According to HSE06+D3, rhombohedral LuBr3 (space group R-3) has a volume of the unit cell (hexagonal axes, Z = 6) of 762.0 Å³.

According to PBEsol, rhombohedral Rb3KIn4Sb4H4 (space group R3m) has a volume of the unit cell (hexagonal axes) of 1398 Å³ and a number of formula units Z of 3.

According to r2SCAN, hexagonal CsNb16V9Cr12Si6Bi2 (space group P-6m2) has a volume of the unit cell (Z = 1) of 748.4 Å³.

According to PBEsol, ScIn2GaN4 (space group C2/m) has a volume of the unit cell of 183.4 Å³ and a number of formula units Z of 2.

At the r2SCAN+rVV10 level, hexagonal KLuPo2 (space group P63/mmc) shows a volume of the unit cell (8 atoms) of 290.2 Å³ and a volume per atom of 36.27 Å³.

According to r2SCAN, tetragonal BiTh3O2N2 (space group P-4m2) has a volume of the unit cell of 161.1 Å³ and a number of atoms in the cell of 8.

According to r2SCAN+U, rhombohedral Ac2MnPdO6 (space group R-3) has a volume of the unit cell (hexagonal axes) of 392.1 Å³ and a number of atoms in the cell of 30.

According to r2SCAN, CuAl5 (space group P4/mmm) has a volume of the unit cell of 90.24 Å³ and a number of atoms in the cell of 6.